DFT results

r2SCAN run on PdRuO4 in Cmmm, no. 65 finished: CIE L* = 73, CIE 1976 a* coordinate = -6, b* (CIELAB color) = -5, C*_ab = 8
HSE06 run on CdSnAs2(100) [I-42d] on top of CuAlTe2(001) [I-42d], coincidence cell 2 (remark: not checked against measurements) finished: E_v(CdSnAs2) - E_v(CuAlTe2) = -0.30 eV, E_c(CdSnAs2) - E_c(CuAlTe2) = -2.22 eV
r²SCAN+SOC run on BiTeCl in P63mc, no. 186 (remark: The undoped crystal's own electrons and holes change the coefficient by 10 μV/K or more up to 10¹⁸ per cm³ at 600 K and up to 10¹⁹ at 900 K, and the second set's often at heavier doping and lower temperature too. Those values, of which some even have their sign reversed, hang on the gap, and on giving electrons and holes the same relaxation time. r2SCAN usually makes a gap too narrow. HSE06 gives these bands a gap of 0.78 eV) finished: intrinsic thermopower at 300 K with a scattering rate proportional to the density of states = -766 μV/K, intrinsic thermopower at 600 K with a scattering rate proportional to the density of states = -432 μV/K, intrinsic thermopower at 900 K with a scattering rate proportional to the density of states = -311 μV/K
r²SCAN+rVV10 run on C10H15N3O5 in P21, no. 4 finished: ΔE_hull = 196 meV per atom, atomisation energy per atom = 4.65 eV atom⁻¹, ρ = 1.56 g/cc
r2SCAN run on YPd2Au5 in Pbam finished: interband part of Im ε(ω) at a photon energy of 3 eV = 12, interband part of Im ε(ω) at a photon energy of 5 eV = 6.5
PBEsol run on Pd9Sn2Pb in P-3m1, no. 164 finished: volume per atom = 16.0 Å³ per atom
r²SCAN+rVV10 with HSE06 band edges run on elpasolite Cs2NaErCl6, Cl vacancy, at the chemical potential limit most favorable to the defect finished: formation energy (charge +1, Fermi level at VBM) = -3.87 eV, formation energy (charge 0, Fermi level at VBM) = 1.05 eV, formation energy (charge -1, Fermi level at VBM) = 7.08 eV
r2SCAN run on SmVO4 in I41/a (remark: 4f levels left out) finished: ΔE_hull = 21 meV per atom, ρ = 5.91 g/cc
r²SCAN+rVV10 run on Ti4NbTe8 in C2/m, no. 12 finished: site-projected magnetic moment of Nb = 0.93 μ_B
r²SCAN with HSE06 band edges run on CuPt-ordered GaAs0.5P0.5 in R3m, no. 160, P antisite on the Ga site, Wyck. 3a, frac. coords. 0 0 0 finished: PL FWHM (300 K, electron capture, initial charge +2) = 0.29 eV
r2SCAN run on Ge3Si5 in Fmm2 finished: ΔE_f = 0.01 eV atom⁻¹
PET-OMat-S (machine-learned potential) run on Cr2GaC MAX phase in P63/mmc, +2% uniaxial strain along [0001] finished: volume per atom = 11.3 Å³ per atom
r2SCAN run on SrCaSn in P4/nmm, no. 129 finished: ΔE_f = -0.75 eV atom⁻¹
HSE06+SOC run on Mg2GaSbN4 in Pmn21, no. 31, n-type carriers finished: thermoelectric power (TEP) at 300 K with doping of 1e+18 per cubic centimetre = -298 μV/K, thermoelectric power (TEP) at 300 K with doping of 1e+19 per cubic centimetre = -123 μV/K, thermoelectric power (TEP) at 300 K with doping of 1e+20 per cubic centimetre = -32 μV/K
r2SCAN run on CaAgIn4 in Cmcm, no. 63 finished: ρ = 6.79 g/cc, decomposition energy ΔE_d (compound minus competing phases) = 16 meV per atom, atomisation energy per atom = 2.74 eV atom⁻¹, N(E_F) = 0.29 per eV per atom
r²SCAN+U run on BaZnMoF7 in P21/c finished: volume per atom = 13.9 Å³ per atom